Calculated properties

* NaSbTe₂ in #164: r2SCAN+rVV10 volume of the unit cell 124.9 Å³, number of atoms in the cell 4